crystal	space group	system	method	result
HfTi2	No. 191	cell parameters taken from HfZr2	PBEsol+DMFT	γel 8.733 mJ/(mol K²)
HfSb2	No. 129	-	r²SCAN	energy above the convex hull 69 meV per atom; E_coh per atom 4.22 eV per atom; D(EF) 0.37 per eV per atom; unenhanced Sommerfeld coefficient γ 2.64 mJ/(mol K²); density 9.65 g/cm^3; SOC-corrected formation energy -0.401 eV per atom
Hf6VRh5	No. 59	-	r²SCAN	energy above the convex hull 46 meV per atom; E_coh per atom 6.59 eV per atom; D(EF) 0.47 per eV per atom; unenhanced Sommerfeld coefficient γ 13.3 mJ/(mol K²); density 12.92 g/cm^3; SOC-corrected formation energy -0.761 eV per atom
Pt3In7	No. 229	-	r²SCAN	energy above the convex hull 11 meV per atom; E_coh per atom 3.92 eV per atom; D(EF) 0.19 per eV per atom; unenhanced Sommerfeld coefficient γ 4.5 mJ/(mol K²); density 10.74 g/cm^3; SOC-corrected formation energy -0.517 eV per atom
In7RhGeO8	No. 216	-	r²SCAN	vibrational entropy S_vib at T = 50 K 42 J/(mol K); vibrational entropy S_vib at T = 100 K 133 J/(mol K); vibrational entropy S_vib at T = 200 K 301 J/(mol K); vibrational entropy S_vib at T = 298 K 432 J/(mol K); vibrational entropy S_vib at T = 600 K 700 J/(mol K); vibrational entropy S_vib at T = 1000 K 910 J/(mol K)
TaCoRuRh	No. 47	-	r²SCAN	energy above the convex hull 61 meV per atom; E_coh per atom 6.43 eV per atom; D(EF) 0.71 per eV per atom; unenhanced Sommerfeld coefficient γ 6.64 mJ/(mol K²); density 13.31 g/cm^3; SOC-corrected formation energy -0.328 eV per atom
RhAl3	No. 194	-	PBEsol+DMFT	γel 1.728 mJ/(mol K²)
BaTb2S4	No. 62	-	r2SCAN+rVV10	isochoric molar heat capacity at 50 K 51.1 J/(mol K); isochoric molar heat capacity at 100 K 107.1 J/(mol K); isochoric molar heat capacity at 200 K 151.2 J/(mol K); isochoric molar heat capacity at 298 K 163.1 J/(mol K); isochoric molar heat capacity at 600 K 171.5 J/(mol K); isochoric molar heat capacity at 1000 K 173.6 J/(mol K)